## NaSr2AcTeSe3 in Pm
HSE06 results
volume of the conventional unit cell (8 atoms): 256.7 Å³

## YRhCoP2 in I-4m2
SevenNet-0 (machine-learned potential) results
remark: not the ground state
volume of the conventional unit cell (10 atoms): 148.3 Å³
volume per atom: 14.83 Å³

## NiAl2Se4 in C2/m
SevenNet-l3i5 (machine-learned potential) results
remark: not the ground state
volume of the conventional unit cell: 268.3 Å³
number of formula units Z: 2

## K3U2NpO9 in P-3m1
r2SCAN results
volume of the conventional unit cell: 238.2 Å³
number of formula units Z: 1
volume per atom: 15.88 Å³

## NaLa(CO3)2 in Pmc21
r2SCAN results
volume of the conventional unit cell: 250.4 Å³
number of formula units Z: 2

## Li2Sc2Se3Te in C2
PET-MAD-S 1.6 (machine-learned potential) results
volume of the conventional unit cell: 450.8 Å³
number of formula units Z: 2

## Pb3ZnSSe3 in Amm2
PBEsol results
volume of the conventional unit cell (Z = 2): 428.0 Å³

## SrCd2PtPb in I4mm
r2SCAN+SOC results
volume of the conventional unit cell (10 atoms): 257.4 Å³